- triclinic C24H22Na2O12P4 (space group P-1): r2SCAN+rVV10 mean Bader basin volume (Na) 8.2 Å³, mean Bader basin volume (H) 4.8 Å³, mean Bader basin volume (C) 11.4 Å³, mean Bader basin volume (P) 3.5 Å³, mean Bader basin volume (O) 17.2 Å³
- orthorhombic AlZr2Se (space group Cmcm): DFT-r2SCAN mean Bader basin volume (Zr) 17.1 Å³, mean Bader basin volume (Al) 20.2 Å³, mean Bader basin volume (Se) 25.9 Å³
- hexagonal TaSn2S2 (space group P63/mmc): r2SCAN+rVV10 states at Fermi level with spin-orbit coupling 0.44 per eV per atom
- W7Cr (space group Im-3m): DFT-r2SCAN shear modulus 155 GPa, Young's modulus 397 GPa
- orthorhombic MoWSe4 (space group Cmm2), substitutional Ni impurity at the W site (Ni(W)): r2SCAN+rVV10 with HSE06 band edges (remark: further charges may be stable) zero phonon line (electron capture at charge 0) 1.06 eV, relaxation energy (electron capture at charge 0) 0.19 eV, mean phonon energy (electron capture at charge 0) 11 meV, lower bound on the Huang Rhys factor (electron capture at charge 0) 16.6, classical barrier to nonradiative capture (electron capture at charge 0) 0.99 eV, emission peak if radiative (electron capture at charge 0) 0.87 eV
- monoclinic PuH2CP2O6 (space group C2/m): DFT-r2SCAN elastic constant (C46) 6.1 GPa
- BaCaCuAg (space group Amm2): r2SCAN+SOC formation energy -0.1 eV/atom
- orthorhombic CuNa2F5 (space group Imm2): DFT-r2SCAN electron mass (along a) 1.0 m_e, electron mass (along b) 42 m_e
- wurtz-stannite FeCu2SiS4, two-up, two-down spin sequence: PBEsol+U (remark: doubtful) energy relative to the parallel start -11.52 meV per Fe atom
- tetragonal CdPb4S3Se2 (space group I4mm): optB88-vdW (remark: doubtful: the gap is so narrow that the bands may be inverted) electron effective mass 0.20 m_e
- monoclinic TaOCl2 (space group C2/m): r2SCAN+rVV10 volume 20 Å³/atom
- triclinic GeVO5P (space group P-1): r2SCAN+U shifted to the HSE06 gap onset of direct absorption at 1 per μm 3.01 eV, calculated onset above band gap 0.05 eV, onset of direct absorption at 10 per μm 5.41 eV, direct absorption at 589 nm 0.00 per μm, efficiency of an ideal solar cell 0.5 μm thick by direct absorption 3.5 %
- cubic Zn4SeS3 (space group P-43m), substitutional N impurity at the Se site (N(Se)), in the growth regime where the defect forms most readily: r2SCAN with HSE06 band edges (remark: further charges may be stable) formation energy with Fermi level in mid gap 1.49 eV
- tetragonal Ta2La2CaN6 (space group I4/mmm): DFT-r2SCAN bulk over shear modulus 1.92, longitudinal sound speed 5.64 km/s, transverse sound speed 3.13 km/s, mean sound speed 3.48 km/s, Debye temperature 423 K, minimum lattice thermal conductivity 1.1 W/(m K)
- SrLa3V4O16 (space group P-4m2): DFT-r2SCAN resistivity times mean free path along worst axis 95.4 ×10⁻¹⁶ Ω m², spin polarisation of current -99 %
- trigonal C6H18Cl2N18NiO4 (space group P3): r2SCAN+rVV10 electrons per atom (filled shells, N 2p) 3.6, band centre from the valence band top (filled shells, N 2p) -5.59 eV, electrons per atom (filled shells, H 1s) 0.5, band centre from the valence band top (filled shells, H 1s) -7.71 eV, electrons per atom (filled shells, Cl 3p) 3.5, band centre from the valence band top (filled shells, Cl 3p) -2.81 eV
- orthorhombic AgPt2Pd2Ba (space group Imm2): DFT-PBEsol elastic Debye temperature 194.5 K
- tetragonal Pt7TiGe2 (space group I4/mmm): DFT-r2SCAN calculated band gap 0.0 eV
- cubic In2O3, Mg-N pair (Mg(In)–N(O)): DFT-HSE06 (remark: the host may rearrange around Mg_In–N_O(+4)) metastable transition level above valence band (+4/+3) 1.01 eV, metastable transition level below conduction band (+4/+3) 1.59 eV
- tetragonal ScYO2S (space group P4mm): DFT-r2SCAN (remark: signs depend on the cell's orientation) second-harmonic coefficient (d33) 17.5 pm/V, second-harmonic coefficient (d31) -6.30 pm/V
- monoclinic Ta2TeSe2 (space group C2/m): r2SCAN+rVV10 plasma frequency 1.70 eV, rms Fermi velocity 2.65 ×10⁵ m/s, resistivity times mean free path 47.4 ×10⁻¹⁶ Ω m², lowest plasma frequency 1.31 eV, highest plasma frequency 2.08 eV, resistivity times mean free path along best axis 31.7 ×10⁻¹⁶ Ω m²
- rhombohedral Cd3CaBr8 (space group R-3m): r2SCAN+rVV10 hole mass (in the ab plane) 3.9 m_e, hole mass (along c) 1.5 m_e
- tetragonal TaIrZnO6 (space group P42nm): DFT-r2SCAN distance to the next valence band of its spin 0.15 eV
- tetragonal Ga2MgGeN4 (space group I-42m), uniaxial ε_[001] = -1.5%, ε⊥ = 0: PET-OMat-S (machine-learned potential) lowest optical phonon at the zone centre (negative if imaginary) 199.0 cm⁻¹